First-principles data

r2SCAN predicts that LiCoAs in P-62m has a maximum atomic magnetic moment μ_max of 1.00 μ_B, a magnetization of 0.00 T, an unsigned degree of spin polarisation at EF of 0.0 % and a ferromagnetic stabilization energy relative to the lowest competing magnetic order of -14.1 meV per magnetic atom.
r2SCAN predicts that tetragonal barium rhodium silicide (BaRhSi) in P4/nmm has a cell volume per atom of 28.6 Å3/atom.
r2SCAN predicts that a neutral Ca vacancy in CaAl2O4 in P21/m (Ca-rich) has an E_form of 9.87 eV.
r2SCAN+U predicts that triclinic manganese tantalum oxide (MnTaO4) in P-1 has a maximum atomic magnetic moment μ_max of 3.33 μ_B, a magnetization of 0.00 T and a ferromagnetic stabilization energy relative to the lowest competing magnetic order of -14.9 meV per magnetic atom.
DD-r2SCANH with spin-orbit coupling predicts that orthorhombic rubidium lead fluoride (Rb2PbF6) in Cmcm has a calculated energy band gap of 7.24 eV.
r2SCAN+rVV10 predicts that CuAu-type BiNa has a minimum plasma energy over polarizations of 3.35 eV, a flat-surface solar absorptance of 25 %, a −ε1/ε2 at 555 nm of 6.99, a R(555 nm) of 72 % and a reflectance contrast between polarisations at 555 nm of 74 points.
GW (G0W0 from PBEsol) predicts that 3C-SiC in F-43m (+2% biaxial strain in the (110) plane) has a calculated energy band gap of 2.05 eV. Experimentally, unstrained SiC (3C, F-43m) has a band gap of 2.4 eV (300 K).
PET-OMat-S (machine-learned potential) predicts that TiSb2 in I4/mcm (+1% biaxial strain in the (001) plane) has an E_strain of 2.047 meV atom⁻¹ and an average in-plane stress (tensile positive) of 1.407 GPa.
LDA (VWN) gives tetragonal intermetallic TiTa2Al in P4/mmm a density of states within about 0.2 eV of the Fermi energy of 1.065 states/eV per atom and an average band velocity magnitude at EF of 2.919 10⁵ m/s.
PBEsol predicts that trigonal GeO8Ti3 in P312 (-4.5% uniaxial strain along [0001], other dimensions held) has a lowest optical-branch frequency at the BZ center (negative for an imaginary mode) of -70.28 cm⁻¹.
Boltzmann equation in PET-MAD, on a structure that the potential relaxed and DFT didn't predicts that HgBeF4 in I41/a (temperature: 300) has a relative coherence contribution to the lattice thermal conductivity at 300 K (BTE, machine-learned potential) of 16 %, a MLIP-BTE ratio of four-phonon to total scattering for heat-conducting modes at T = 300 K of 11 % and a phonon mean free path at which the normalized cumulative κL reaches 0.5 (BTE with an MLFF, T = 300 K) of 6.5 nm.
r2SCAN predicts that hexagonal intermetallic ZrMnSn in P-62m has a maximum atomic magnetic moment μ_max of 3.77 μ_B, a magnetization of 0.56 T, an unsigned degree of spin polarisation at EF of 7 % and a ferromagnetic stabilization energy relative to the lowest competing magnetic order of 56 meV per magnetic atom.
r2SCAN+U gives CoFeF6 in Imma a mass per unit volume of 2.82 g/cm^3 and an energy relative to competing phases of 33 meV atom⁻¹.
r2SCAN gives hexagonal intermetallic Gd3Ir2In3Bi in P-6 a net magnetization of 2.41 μ_B/atom.
PBEsol predicts that YSi2 in P6/mmm has a lowest optical-branch frequency at the BZ center (negative for an imaginary mode) of 136.8 cm⁻¹.
HSE06+D3 predicts that orthorhombic rubidium cadmium antimonide (RbCdSb) in Pnma has a calculated minimum direct band gap of 0.84 eV and a mass per unit volume of 5.97 g/cm^3.